Simulation summary

r²SCAN shifted to the HSE06 gap predicts that Sr2Mg3F10 [No. 12] has a refractive index at long wavelengths of 1.44, an electronic permittivity of 2.08, a refractive index at 589 nm of 1.45, a birefringence at long wavelengths of 0.006, a birefringence at 589 nm of 0.007 and a Abbe number of 110.
r²SCAN+rVV10 shifted to the HSE06 gap predicts that In2GaI8 [No. 12] has a refractive index at long wavelengths of 2.56, an electronic permittivity of 6.57, a refractive index at 589 nm of 2.56, a birefringence at long wavelengths of 0.368, a birefringence at 589 nm of 0.464 and an onset of direct absorption at 1 per μm of 0.77 eV.
r²SCAN shifted to the HSE06 gap gives Rb3K5H8 [No. 166] a refractive index at long wavelengths of 1.59, an electronic permittivity of 2.53, a refractive index at 589 nm of 1.64, a birefringence at long wavelengths of 0.000, a birefringence at 589 nm of 0.000 and a Abbe number of 17.
r²SCAN+rVV10 shifted to the HSE06 gap predicts that BaHgBr6 [P2/m] has a refractive index at long wavelengths of 2.18, an electronic permittivity of 4.76, a refractive index at 589 nm of 2.52, a birefringence at long wavelengths of 0.841, a birefringence at 589 nm of 1.449 and an onset of direct absorption at 1 per μm of 2.74 eV.
r²SCAN+U shifted to the HSE06 gap predicts that La2CrO5 [Pnma] has a refractive index at long wavelengths of 2.03, an electronic permittivity of 4.12, a refractive index at 589 nm of 2.08, a birefringence at long wavelengths of 0.040, a birefringence at 589 nm of 0.050 and a Abbe number of 25.
r²SCAN shifted to the HSE06 gap gives CaAl2SiO6 [No. 13] a refractive index at long wavelengths of 1.69, an electronic permittivity of 2.85, a refractive index at 589 nm of 1.70, a birefringence at long wavelengths of 0.027, a birefringence at 589 nm of 0.028 and a Abbe number of 73. In the lab, CaAl2SiO6 (clinopyroxene, C2/c) shows a refractive index of 1.735 (at 589 nm, greatest principal value).
r²SCAN+rVV10 shifted to the HSE06 gap predicts that KLiZn2Cl6 [No. 15] has a refractive index at long wavelengths of 1.65, an electronic permittivity of 2.71, a refractive index at 589 nm of 1.67, a birefringence at long wavelengths of 0.017, a birefringence at 589 nm of 0.019 and a Abbe number of 45.
r²SCAN+rVV10 shifted to the HSE06 gap predicts that Ba3Hf2S7 [No. 139] has a refractive index at long wavelengths of 2.57, an electronic permittivity of 6.60, a refractive index at 589 nm of 2.84, a birefringence at long wavelengths of 0.018, a birefringence at 589 nm of 0.025 and an onset of direct absorption at 1 per μm of 1.87 eV.
r²SCAN+rVV10 shifted to the HSE06 gap predicts that C6H10N4 [No. 14] has a refractive index at long wavelengths of 1.87, an electronic permittivity of 3.50, a refractive index at 589 nm of 1.93, a birefringence at long wavelengths of 0.367, a birefringence at 589 nm of 0.433 and a Abbe number of 18.
r²SCAN+rVV10 shifted to the HSE06 gap predicts that monohydrocalcite (CaCO3·H2O) has a refractive index at long wavelengths of 1.60, an electronic permittivity of 2.57, a refractive index at 589 nm of 1.62, a birefringence at long wavelengths of 0.045, a birefringence at 589 nm of 0.047 and a Abbe number of 71.
r²SCAN+U shifted to the HSE06 gap predicts that CsFeInF6 [No. 5] has a refractive index at long wavelengths of 1.44, an electronic permittivity of 2.08, a refractive index at 589 nm of 1.45, a birefringence at long wavelengths of 0.011, a birefringence at 589 nm of 0.012 and a Abbe number of 61.
r²SCAN shifted to the HSE06 gap predicts that K2YbMoO4(PO4) [No. 73] has a refractive index at long wavelengths of 1.64, an electronic permittivity of 2.69, a refractive index at 589 nm of 1.65, a birefringence at long wavelengths of 0.034, a birefringence at 589 nm of 0.036 and a Abbe number of 67.
r²SCAN shifted to the HSE06 gap gives Ca10V6O25 [P-6] a refractive index at long wavelengths of 1.90, an electronic permittivity of 3.62, a refractive index at 589 nm of 1.95, a birefringence at long wavelengths of 0.015, a birefringence at 589 nm of 0.015 and a Abbe number of 28.
r²SCAN+U shifted to the HSE06 gap gives Bi4CoFe3O12 [No. 1] a refractive index at long wavelengths of 2.48, an electronic permittivity of 6.14, a refractive index at 589 nm of 2.63, a birefringence at long wavelengths of 0.127, a birefringence at 589 nm of 0.173 and an onset of direct absorption at 1 per μm of 2.75 eV.
r²SCAN+U shifted to the HSE06 gap predicts that Na4Mn2(P2O7)F6 [No. 13] has a refractive index at long wavelengths of 1.56, an electronic permittivity of 2.43, a refractive index at 589 nm of 1.58, a birefringence at long wavelengths of 0.066, a birefringence at 589 nm of 0.078 and a Abbe number of 43.
r²SCAN+rVV10 shifted to the HSE06 gap predicts that RbK4I5 [I4/mmm] has a refractive index at long wavelengths of 1.72, an electronic permittivity of 2.95, a refractive index at 589 nm of 1.76, a birefringence at long wavelengths of 0.000, a birefringence at 589 nm of 0.000 and a Abbe number of 27.
r²SCAN+rVV10 shifted to the HSE06 gap gives C18H38FeN14Ni [P-1] a refractive index at long wavelengths of 1.66, an electronic permittivity of 2.77, a refractive index at 589 nm of 1.68, a birefringence at long wavelengths of 0.014, a birefringence at 589 nm of 0.015 and a Abbe number of 54.
r²SCAN shifted to the HSE06 gap predicts that K2Mg3SiP4 [No. 21] has a refractive index at long wavelengths of 2.46, an electronic permittivity of 6.04, a refractive index at 589 nm of 2.68, a birefringence at long wavelengths of 0.135, a birefringence at 589 nm of 0.175 and an onset of direct absorption at 1 per μm of 2.66 eV.
r²SCAN+U+rVV10 shifted to the HSE06 gap gives Cs2NaCrBr6 [No. 164] a refractive index at long wavelengths of 1.84, an electronic permittivity of 3.40, a refractive index at 589 nm of 1.91, a birefringence at long wavelengths of 0.020, a birefringence at 589 nm of 0.029 and a Abbe number of 16.
r²SCAN shifted to the HSE06 gap predicts that Tl2Al2Sb2O7 [No. 164] has a refractive index at long wavelengths of 1.97, an electronic permittivity of 3.87, a refractive index at 589 nm of 2.03, a birefringence at long wavelengths of 0.041, a birefringence at 589 nm of 0.047 and a Abbe number of 21.
r²SCAN+U shifted to the HSE06 gap gives Rb2UBrCl6 [P1] a refractive index at long wavelengths of 1.69, an electronic permittivity of 2.86, a refractive index at 589 nm of 1.54, a birefringence at long wavelengths of 0.088, a birefringence at 589 nm of 0.201 and an onset of direct absorption at 1 per μm of 1.70 eV.
r²SCAN shifted to the HSE06 gap predicts that Na2PtSe2 [No. 36] has a refractive index at long wavelengths of 2.56, an electronic permittivity of 6.53, a refractive index at 589 nm of 2.87, a birefringence at long wavelengths of 0.599, a birefringence at 589 nm of 0.794 and an onset of direct absorption at 1 per μm of 2.45 eV.
r²SCAN shifted to the HSE06 gap predicts that RaSrMgWO6 [No. 216] has a refractive index at long wavelengths of 2.07, an electronic permittivity of 4.30, a refractive index at 589 nm of 2.13, a Abbe number of 27, an onset of direct absorption at 1 per μm of 4.63 eV and a theoretical onset above band gap of 0.29 eV.
r²SCAN shifted to the HSE06 gap gives Ba2LuPaO6 [No. 225] a refractive index at long wavelengths of 1.93, an electronic permittivity of 3.74, a refractive index at 589 nm of 1.96, a Abbe number of 47, an onset of direct absorption at 1 per μm of 6.13 eV and a theoretical onset above band gap of 0.74 eV.
r²SCAN shifted to the HSE06 gap gives LiCuNp2O2Se2 [No. 115] a refractive index at long wavelengths of 2.60, an electronic permittivity of 6.79, a refractive index at 589 nm of 2.87, a birefringence at long wavelengths of 0.154, a birefringence at 589 nm of 0.259 and an onset of direct absorption at 1 per μm of 2.42 eV.
r²SCAN shifted to the HSE06 gap gives roquesite (CuInS2) a refractive index at long wavelengths of 2.74, an electronic permittivity of 7.49, a refractive index at 589 nm of 2.85, a birefringence at long wavelengths of 0.049, a birefringence at 589 nm of 0.067 and an onset of direct absorption at 1 per μm of 1.21 eV. Experimentally, it has a refractive index of 2.6 (chalcopyrite), an electronic permittivity of 6.3 (chalcopyrite, from refractive index squared) and a size of the birefringence of 0.0082 (ne < no).
r²SCAN shifted to the HSE06 gap predicts that Dy4GaSbS9 [No. 41] has a refractive index at long wavelengths of 2.66, an electronic permittivity of 7.05, a refractive index at 589 nm of 2.84, a birefringence at long wavelengths of 0.120, a birefringence at 589 nm of 0.159 and a Abbe number of 11.
r²SCAN shifted to the HSE06 gap + SOC gives Bi2O2ICl [P4mm] a refractive index at long wavelengths of 2.60, an electronic permittivity of 6.78, a refractive index at 589 nm of 2.84, a birefringence at long wavelengths of 0.222, a birefringence at 589 nm of 0.289 and an onset of direct absorption at 1 per μm of 2.53 eV.
r²SCAN shifted to the HSE06 gap gives Rb3YNb2O8 [No. 164] a refractive index at long wavelengths of 1.77, an electronic permittivity of 3.15, a refractive index at 589 nm of 1.80, a birefringence at long wavelengths of 0.059, a birefringence at 589 nm of 0.063 and a Abbe number of 41.
r²SCAN shifted to the HSE06 gap predicts that Ba2Ti6O11N2 [No. 8] has a refractive index at long wavelengths of 2.29, an electronic permittivity of 5.24, a refractive index at 589 nm of 2.40, a birefringence at long wavelengths of 0.163, a birefringence at 589 nm of 0.210 and a Abbe number of 15.
r²SCAN+rVV10 shifted to the HSE06 gap gives PbMgGe2Cl8 [No. 2] a refractive index at long wavelengths of 1.98, an electronic permittivity of 3.92, a refractive index at 589 nm of 2.04, a birefringence at long wavelengths of 0.073, a birefringence at 589 nm of 0.080 and a Abbe number of 22.
r²SCAN shifted to the HSE06 gap + SOC predicts that SrMgBiF [No. 129] has a refractive index at long wavelengths of 2.87, an electronic permittivity of 8.23, a refractive index at 589 nm of 3.45, a birefringence at long wavelengths of 0.177, a birefringence at 589 nm of 0.421 and an onset of direct absorption at 1 per μm of 1.56 eV.